Calculated properties

We ran PBE on B4 magnesium sulphide and found that its volume of the conventional unit cell is 92.15 Å³ and its number of formula units Z is 2.
When CuGa5Te8 (space group P-42m) is calculated with PBEsol, the volume of the conventional unit cell (Z = 1) is 409.7 Å³ and the volume per atom is 29.27 Å³.
When Fr<sub>2</sub>Np(AsO<sub>4</sub>)<sub>2</sub> (space group I4<sub>1</sub>/amd) is calculated with r2SCAN+U, the volume of the conventional unit cell (52 atoms) is 993.2 Å³ and the volume per atom is 19.10 Å³.
We ran PBE+D3(BJ) on Zn<sub>2</sub>SSe (space group R3m) and found that its volume of the conventional unit cell (hexagonal axes, 12 atoms) is 253.0 Å³.
When ZnInAsSe (space group Pmn21) is calculated with r2SCAN, the volume of the conventional unit cell (Z = 2) is 205.0 Å³.
When La<sub>2</sub>MoO<sub>5</sub> (space group I4/m) is calculated with r2SCAN+U, the volume of the conventional unit cell (Z = 4) is 487.4 Å³.
When SrGa<sub>2</sub>Si<sub>2</sub> (space group I4/mmm) is calculated with r2SCAN, the volume of the conventional unit cell is 204.0 Å³, the number of atoms in the cell is 10 and the volume per atom is 20.40 Å³.
When Ba<sub>2</sub>AuAs (space group R-3m) is calculated with PET-OMat-S (machine-learned potential), the volume of the conventional unit cell (hexagonal axes, Z = 3) is 471.8 Å³ and the volume per atom is 39.32 Å³.
We ran r2SCAN on Fe4CoAl (space group P4/mmm) and found that its volume of the conventional unit cell (6 atoms) is 71.28 Å³.
We ran PBEsol on Ag<sub>2</sub>SiSe<sub>2</sub>S (space group Cmc2<sub>1</sub>) and found that its volume of the conventional unit cell (24 atoms) is 540.0 Å³ and its volume per atom is 22.50 Å³.
When KYCdN<sub>2</sub> (space group P-4m2) is calculated with PW91, the volume of the conventional unit cell (Z = 1) is 114.5 Å³.
We ran HSE12s on Ti<sub>5</sub>Ir<sub>3</sub> (space group Im-3m) and found that its volume of the conventional unit cell (Z = 2) is 236.0 Å³.
When rhombohedral BaTiO3 (space group R3m) is calculated with HSE06, the volume of the conventional unit cell (hexagonal axes) is 194.1 Å³ and the number of atoms in the cell is 15.
When MgScZn (space group P-62m) is calculated with PBEsol, the volume of the conventional unit cell is 173.7 Å³ and the number of atoms in the cell is 9.
We ran SevenNet-0 (machine-learned potential) on CrFe<sub>2</sub>Al (space group F-43m) and found that its volume of the conventional unit cell (16 atoms) is 197.3 Å³ and its volume per atom is 12.33 Å³.
We ran PET-OMAD-S (machine-learned potential) on Li4CdN2 (space group R-3m) and found that its volume of the conventional unit cell (hexagonal axes) is 227.9 Å³, its number of formula units Z is 3 and its volume per atom is 10.85 Å³.